Calculated properties

r2SCAN run on Si: silicon with 2 Pd and 1 H added, in charge state +1, structure 4565ec finished: energy from the start = -0.33 eV